DFT results

r2SCAN+rVV10 predicts that Al(111) on Hf-ended SrHfO3(101) (remark: this method failed its lab check) has an interfacial cleavage energy of 1.25 J/m^2, a W_adh (upper limit 2 × metal surface energy) of 1.25 J/m^2 and a contact angle (CA) of 78 °. r2SCAN+rVV10 with HSE06 band edges predicts that the Rb2Se3(110)/InSe(0001) (P6_3/mmc) heterojunction has a valence band offset E_v(film) − E_v(substrate) of 0.82 eV and a conduction band offset E_c(film) − E_c(substrate) of 1.24 eV. r²SCAN predicts that Ni6FeSb [P4/mmm] has a formation energy of -0.09 eV atom⁻¹. HSE06 gives Mg3ZnS3Se [P3m1] a calculated bandgap of 3.35 eV. r²SCAN gives Mg3CdO4 [Pmn21] a highest linear electro-optical (Pockels) coefficient of 3.53 pm/V, a maximum electro-optic figure of merit n³r of 21.7 pm/V and a highest n³r normalized by the relative permittivity in the field direction of 2.88 pm/V. PBEsol gives BSiPN4 [R3] a single-crystal elastic constant C13 of 110.5 GPa, a single-crystal elastic constant C33 of 356.6 GPa, a single-crystal elastic constant C44 of 36.61 GPa, a Poisson's ratio (Hill) of 0.320, a polycrystalline P-wave velocity of 11.42 km s⁻¹ and an aggregate shear-wave velocity V_S of 5.873 km s⁻¹. rMGGAC gives ordered Mg0.25Cd0.75O [P-43m] a calculated direct band gap of 1.050 eV. r²SCAN gives Rh4CaSr2Sb3 [P-4m2] a magnitude of the Ca quadrupole coupling constant of 3.03 MHz and a Ca NQR frequency ν_NQR (highest line) of 0.650 MHz. r2SCAN+rVV10 predicts that YSi(111) on a HfSiS(001) substrate has a work of separation (WoS) of 1.11 J/m^2, a shortest film–substrate distance of 2.61 Å and a work function difference (film minus the substrate) of -1.06 eV. r2SCAN+U+rVV10 shifted to the HSE06 gap gives Ni2MnBr6 [C2/m] a refractive index at 589 nm in a direction 28° from the a axis of 2.04, a refractive index along the b axis at 589 nm of 2.13 and a n (λ = 589 nm, E at 44° to c) of 2.13. r2SCAN+rVV10 predicts that Ag(001) on Mo2C(111) (ζ-Fe2N structure) has an interfacial cleavage energy of 2.48 J/m^2, a W_adh (upper limit 2 × metal surface energy) of 2.48 J/m^2, a contact angle (CA) of 23 ° and an equilibrium interfacial distance d_0 of 1.36 Å. r2SCAN+U predicts that Ba2MnO4 [I4/mmm] (at 300 K) has a cubic force at classical thermal amplitudes (% of harmonic) of 15, a percentage share of four-phonon interactions in the scattering of heat-conducting phonons of 6 and a percentage of κ_lat carried by phonon coherences of 6. r2SCAN with HSE06 band edges predicts that N vacancy in ZnGaON [Pca21] (remark: further charges may be stable) has a full width at half maximum of the emission band at 300 K for electron capture at charge +3 of 0.55 eV. r2SCAN+D3(BJ) gives a sheet of Sn3TeSe8 [R-3m] (2 layers) a surface ionization potential of 5.74 eV. r²SCAN gives ScSe2 [C2/m] a formation energy of -1.58 eV atom⁻¹. r2SCAN+rVV10 gives a ZnBePo2(102) slab [I-42d] a γ_surf of 0.41 J/m^2. r2SCAN+rVV10 predicts that P-6m2 NbN(10-11) on Pmc21 AlGaN2(010) [wurtzite (10-10)] has a shortest film–substrate distance of 2.17 Å and an interface dipole Δ of -0.570 eV. r²SCAN predicts that ScSbO3 [C2/c] has a m_e* (DOS) of 0.74 m₀, a CB effective density of states at 300 K of 1.6e+19 cm⁻³, a splitting between the lowest and second-lowest conduction bands of 0.31 eV, a hole eff. mass of 3.1 m₀, a valence-band density-of-states effective mass of 8.9 m₀ and a N_v at 300 K of 6.6e+20 cm⁻³. PET-OMAD-S (machine-learned potential) gives Hg4MgSeTe4 [Imm2] a formation energy of -0.28 eV atom⁻¹. r²SCAN gives Ru6NbTa5 [Immm] a stiffness matrix element C44 of 94.4 GPa, a stiffness matrix element C55 of 113 GPa and a stiffness matrix element C66 of 90.9 GPa. r²SCAN predicts that PdAu5Ga4 [C2/m] has a Pd 4d electron count per atom (filled states) of 9.3, an occupied Pd 4d band center relative to the Fermi level of -3.73 eV, an Au 5d electron count per atom (filled states) of 9.6, an occupied Au 5d band center relative to the Fermi level of -4.84 eV, a Ga 4s electron count per atom (filled states) of 1.3 and an occupied Ga 4s band center relative to the Fermi level of -6.44 eV. r²SCAN predicts that AgPd6Cr [P4/mmm] has an average atomic basin volume of chromium from Bader analysis of 10.5 Å³, an average atomic basin volume of palladium from Bader analysis of 15.9 Å³ and an average atomic basin volume of silver from Bader analysis of 15.0 Å³. r2SCAN+rVV10 shifted to the HSE06 gap gives SrGdCuTe2Se [Cmcm] a calculated E_onset − E_g of 0.46 eV, an optical absorption edge at 10 μm⁻¹ (direct transitions only) of 2.61 eV, a direct absorption coefficient at 589 nm of 3.3 per μm and an ideal PCE at 0.5 μm absorber thickness (direct transitions only) of 18.9 %. r2SCAN+U gives UHgTl2I6 [P1] a m_e* (DOS) of 12 m₀, a CB effective density of states at 300 K of 1.1e+21 cm⁻³, an energy offset of the next same-spin conduction band of 0.27 eV, an energy of the opposite-spin conduction band minimum above the CBM of 1.11 eV, a hole eff. mass of 4.4 m₀ and a valence-band density-of-states effective mass of 4.4 m₀.